Computed values

## Fe68B16Ni14Si2 amorphous alloy
r2SCAN results
remark: a learned potential made the glass
density ρ: 7.50 g/cm^3

## barium hexafluorotitanate (R-3m)
r2SCAN results
density ρ: 4.34 g/cm^3
energy relative to competing phases: -96 meV atom⁻¹
E_coh: 5.47 eV per atom